CsKSbH (space group P3m1) by BEEF-vdW -> computed smallest direct gap 0.916 eV
SrPbF6 (strontium hexafluoroplumbate) (space group R-3), shear strain of +4.5% between the [1-100] and [11-20] directions by HSE06 hybrid DFT -> computed smallest direct gap 6.070 eV
Li2CdSiTe4 (space group I-42m), ε = -2.25% along [001], all other strain components zero by HSE06 hybrid DFT -> computed smallest direct gap 2.128 eV, E_strain 1.843 meV/atom, stress along the uniaxial loading direction (positive for tension) -0.836 GPa
Cs2SrSnGeSe4 (space group Cm) by ωB97X -> computed smallest direct gap 5.503 eV
RbAlSe2O8 (space group P-3m1), P = 8 GPa by DFT (PBEsol) -> computed smallest direct gap 3.262 eV
RbAuH2I4 (space group I222), at the lattice parameters of RbAgH2I4 by HISS -> computed smallest direct gap 3.666 eV
In3GaAlSb5 (space group Imm2) by r2SCAN meta-GGA -> computed smallest direct gap 0.326 eV
ordered MgSe0.75Te0.25 (space group Cm) by PBEsol0 -> computed smallest direct gap 3.491 eV
La2TiN2S2 (space group I4/mmm) by HSE06 hybrid DFT -> computed smallest direct gap 1.288 eV
MgSe (magnesium selenide) (space group P42/mnm) by r2SCAN0 -> computed smallest direct gap 4.667 eV [experimental value: MgSe (zinc blende, F-43m): band gap 4.05 eV (300 K)]
MgHgZn3Se5 (space group R3m) by r2SCANh -> computed smallest direct gap 1.363 eV
ordered PbS0.2Se0.8 (space group C2/m) by HSE12s -> computed smallest direct gap 0.703 eV